Computed values

Compound; Space group; Functional; Remark; Result
hexagonal TmCuGe; P63/mmc; HSE06; -; "undoped conductivity over relaxation time (300 K) 190 ×10¹⁸ per Ω m s; undoped conductivity over relaxation time (600 K) 190 ×10¹⁸ per Ω m s; undoped conductivity over relaxation time (900 K) 190 ×10¹⁸ per Ω m s"
Cu2SnSeS2; Cmc21; r²SCAN + spin-orbit coupling; The undoped crystal's own electrons and holes change the coefficient by 10 μV/K or more up to 10¹⁹ per cm³ at 300 K, up to 10²⁰ at 600 K and up to 10²⁰ at 900 K, and the second set's often at heavier doping and lower temperature too. Those values, of which some even have their sign reversed, hang on the gap, and on giving electrons and holes the same relaxation time. r2SCAN usually makes a gap too narrow. HSE06 gives these bands a gap of 0.60 eV; "undoped conductivity over relaxation time (300 K) 0.73 ×10¹⁸ per Ω m s; undoped conductivity over relaxation time (600 K) 2.0 ×10¹⁸ per Ω m s; undoped conductivity over relaxation time (900 K) 3.8 ×10¹⁸ per Ω m s"
tetragonal TaTe4 (tantalum tetratelluride); P4/mcc; r²SCAN + spin-orbit coupling; The undoped crystal's own electrons and holes change the coefficient by 10 μV/K or more up to 10²¹ per cm³ at 300 K, up to 10²¹ at 600 K and up to 10²¹ at 900 K, and the second set's often at heavier doping and lower temperature too. Those values, of which some even have their sign reversed, hang on the overlap, and on giving electrons and holes the same relaxation time. r2SCAN can close a real gap. HSE06 gives these bands no gap; "undoped conductivity over relaxation time (300 K) 110 ×10¹⁸ per Ω m s; undoped conductivity over relaxation time (600 K) 110 ×10¹⁸ per Ω m s; undoped conductivity over relaxation time (900 K) 110 ×10¹⁸ per Ω m s"
triclinic AsTeS2; P1; r²SCAN + spin-orbit coupling; The undoped crystal's own electrons and holes change the coefficient by 10 μV/K or more up to 10¹⁸ per cm³ at 900 K, and the second set's often at heavier doping and lower temperature too. Those values hang on the gap, and on giving electrons and holes the same relaxation time. r2SCAN usually makes a gap too narrow. HSE06 gives these bands a gap of 1.45 eV; "undoped conductivity over relaxation time (best conducting, 600 K) 0.0011 ×10¹⁸ per Ω m s; undoped conductivity over relaxation time (best conducting, 900 K) 0.057 ×10¹⁸ per Ω m s; undoped conductivity over relaxation time (second, 600 K) 0.00014 ×10¹⁸ per Ω m s; undoped conductivity over relaxation time (second, 900 K) 0.0061 ×10¹⁸ per Ω m s; undoped conductivity over relaxation time (third, 600 K) 5.8e-05 ×10¹⁸ per Ω m s; undoped conductivity over relaxation time (third, 900 K) 0.0027 ×10¹⁸ per Ω m s"
ErP; Fm-3m; r²SCAN + spin-orbit coupling; The undoped crystal's own electrons and holes change the coefficient by 10 μV/K or more up to 10²⁰ per cm³ at 300 K, up to 10²¹ at 600 K and up to 10²¹ at 900 K, and the second set's often at heavier doping and lower temperature too. Those values, of which some even have their sign reversed, hang on the overlap, and on giving electrons and holes the same relaxation time. r2SCAN can close a real gap. In the DFT code and without spin-orbit coupling, HSE06 gives these bands no gap; "undoped conductivity over relaxation time (300 K) 81 ×10¹⁸ per Ω m s; undoped conductivity over relaxation time (600 K) 83 ×10¹⁸ per Ω m s; undoped conductivity over relaxation time (900 K) 86 ×10¹⁸ per Ω m s"
hexagonal Ca2CuZn2P3; P63/mmc; HSE06 + spin-orbit coupling; -; "undoped conductivity over relaxation time (600 K) 0.0020 ×10¹⁸ per Ω m s; undoped conductivity over relaxation time (900 K) 0.067 ×10¹⁸ per Ω m s"
monoclinic Sr2Mg2P3; C2/m; HSE06 + spin-orbit coupling; -; "undoped conductivity over relaxation time (best conducting, 600 K) 0.00034 ×10¹⁸ per Ω m s; undoped conductivity over relaxation time (best conducting, 900 K) 0.021 ×10¹⁸ per Ω m s; undoped conductivity over relaxation time (second, 600 K) 9.3e-05 ×10¹⁸ per Ω m s; undoped conductivity over relaxation time (second, 900 K) 0.0051 ×10¹⁸ per Ω m s; undoped conductivity over relaxation time (third, 600 K) 3.1e-05 ×10¹⁸ per Ω m s; undoped conductivity over relaxation time (third, 900 K) 0.0016 ×10¹⁸ per Ω m s"
monoclinic Ga2Te2Se; Cc; r²SCAN + spin-orbit coupling; -; "undoped conductivity over relaxation time (600 K) 1.1e-05 ×10¹⁸ per Ω m s; undoped conductivity over relaxation time (900 K) 0.0018 ×10¹⁸ per Ω m s"
hexagonal sodium bismuthide; P63/mmc; HSE06 + spin-orbit coupling; -; "undoped conductivity over relaxation time (300 K) 0.65 ×10¹⁸ per Ω m s; undoped conductivity over relaxation time (600 K) 1.8 ×10¹⁸ per Ω m s; undoped conductivity over relaxation time (900 K) 3.3 ×10¹⁸ per Ω m s"
rhombohedral KPrTe2; R-3m; HSE06; -; "undoped conductivity over relaxation time (a, 900 K) 0.00012 ×10¹⁸ per Ω m s; undoped conductivity over relaxation time (c, 900 K) 4.4e-05 ×10¹⁸ per Ω m s"
trigonal W2MoS6; P3m1; r²SCAN + spin-orbit coupling; The undoped crystal's own electrons and holes change the coefficient by 10 μV/K or more up to 10¹⁸ per cm³ at 900 K, and the second set's often at heavier doping and lower temperature too. Those values hang on the gap, and on giving electrons and holes the same relaxation time. r2SCAN usually makes a gap too narrow. HSE06 gives these bands a gap of 1.35 eV; "undoped conductivity over relaxation time (a, 600 K) 0.00049 ×10¹⁸ per Ω m s; undoped conductivity over relaxation time (a, 900 K) 0.021 ×10¹⁸ per Ω m s"
Al2GeO; I-42d; HSE06 + spin-orbit coupling; -; "undoped conductivity over relaxation time (300 K) 18 ×10¹⁸ per Ω m s; undoped conductivity over relaxation time (600 K) 21 ×10¹⁸ per Ω m s; undoped conductivity over relaxation time (900 K) 26 ×10¹⁸ per Ω m s"
orthorhombic Rb2LiAlBi2; Ibam; HSE06 + spin-orbit coupling; -; "undoped conductivity over relaxation time (c, 300 K) 3.4e-05 ×10¹⁸ per Ω m s; undoped conductivity over relaxation time (c, 600 K) 0.018 ×10¹⁸ per Ω m s; undoped conductivity over relaxation time (c, 900 K) 0.20 ×10¹⁸ per Ω m s"
tetragonal Cu2MgTiSe4; I-42m; HSE06 + spin-orbit coupling; -; undoped conductivity over relaxation time (900 K) 0.00028 ×10¹⁸ per Ω m s
tetragonal Ag3InAl2Se6; I-4; r²SCAN + spin-orbit coupling; The undoped crystal's own electrons and holes change the coefficient by 10 μV/K or more up to 10¹⁸ per cm³ at 900 K, and the second set's often at heavier doping and lower temperature too. Those values hang on the gap, and on giving electrons and holes the same relaxation time. r2SCAN usually makes a gap too narrow. HSE06 gives these bands a gap of 1.75 eV; undoped conductivity over relaxation time (900 K) 0.0036 ×10¹⁸ per Ω m s
orthorhombic MgCd2ZnO4; Imma; r²SCAN + spin-orbit coupling; The undoped crystal's own electrons and holes change the coefficient by 10 μV/K or more up to 10¹⁸ per cm³ at 900 K, and the second set's often at heavier doping and lower temperature too. Those values hang on the gap, and on giving electrons and holes the same relaxation time. r2SCAN usually makes a gap too narrow. HSE06 gives these bands a gap of 1.92 eV; "undoped conductivity over relaxation time (600 K) 0.00069 ×10¹⁸ per Ω m s; undoped conductivity over relaxation time (900 K) 0.032 ×10¹⁸ per Ω m s"